Calculations on Ru2AgP3 [Cmc21] with r2SCAN+rVV10 yield a net magnetic moment of 0.00 μB/atom.
Calculations on NiPa2O6 [P321] with r2SCAN+U (remark: the magnetic order is undecided) yield a net magnetic moment of 0.07 μB/atom.
Calculations on SrCaNi2O4 [I4/mmm] with hybrid DFT (HSE06) yield a net magnetic moment of 0.00 μB/atom.
Calculations on NaAlSnSe4 [I-4] with hybrid DFT (HSE06) yield a net magnetic moment of 0.00 μB/atom.